First-principles data

MnPd4In3 [P4/mmm]; r2SCAN meta-GGA; unscreened Drude plasma energy 7.06 eV; lowest of the three principal unscreened plasma energies 6.93 eV; ħω of the lowest plasmon 11.82 eV; −ε1/ε2 at 633 nm 0.43; solar absorptance of an opaque sample 32 %; visible transmittance T_vis at a film thickness of 10 nm 44 %